DFT results

r²SCAN with HSE06 band edges predicts that the point defect Ho_Ca in CaZrV2O8 [I-4m2, No. 119] (remark: further charges may be stable) has a N_unpaired (excluding 4f, q = +1) of 0.00 and a N_unpaired (excluding 4f, q = 0) of 1.